crystal & symmetry & case & functional & remark & formation energy for EF in the middle of the band gap [eV] \\
\hline
tetragonal Sr2GaNbO6 & I4/m & Ga-on-Sr antisite defect, defect formation energy minimized over growth conditions & r2SCAN with HSE06 band edges & - & 1.75 \\
K-phase YSiO2N & C2/c & Al on the Si site, at (0.2, 0.21, 0.12), Wyckoff 8f, defect E_form minimized over allowed chemical potentials & r2SCAN with HSE06 band edges & further charges may be stable; By its imaginary polar vibration the perfect crystal would distort at 0 K, and these numbers are for the undistorted form & 1.24 \\
orthorhombic ZnSO4 & Pnma & In on the Zn site, defect formation energy minimized over growth conditions & r2SCAN with HSE06 band edges & further charges may be stable; By its imaginary polar vibration the perfect crystal would distort at 0 K, and these numbers are for the undistorted form & 0.36 \\
C7H6Cl2N4 & P21/c & S on Cl's site, site 4e at 0.39 0.1 0.78, in equilibrium with the phases into which the crystal would decompose & r2SCAN+rVV10 with HSE06 band edges & - & 1.75 \\
α-Li3BO3 & - & Ce on the Li site, Wyckoff position 4e (0.01, 0.23, 0.48), at the chemical potential limit most favorable to the defect & r2SCAN with HSE06 band edges & further charges may be stable & 2.23 \\
rhombohedral CaSi(BO3)2 & R-3 & vacant Ca site, defect formation energy minimized over growth conditions & r2SCAN with HSE06 band edges & - & 0.95 \\
B3 AlSb & - & native Sb interstitial, defect formation energy minimized over growth conditions & r2SCAN+rVV10 with HSE06 band edges & further charges may be stable & 3.32 \\
Sr3Ga4O9 & P-1 & Li on Sr's site, site 2i at 0.06 0.05 0.19, in the growth that favours it most & r2SCAN with HSE06 band edges & - & 1.87 \\
monoclinic CuAsO4 & C2/m & native Cu interstitial, in equilibrium with the host's decomposition products & r2SCAN+rVV10 with HSE06 band edges & further charges may be stable & 0.00 \\
tetragonal AgCuCdSiSe4 & I-4 & Pm on the Cd site, defect formation energy minimized over growth conditions & r2SCAN with HSE06 band edges & - & 1.23 \\
DyMoO4Cl & C2/m & Cl vacancy, in the growth that favours it most & r2SCAN with HSE06 band edges & further charges may be stable & -0.07 \\
orthorhombic perovskite CaZrS3 & - & H interstitial, defect formation energy minimized over growth conditions & r2SCAN with HSE06 band edges & - & 0.71 \\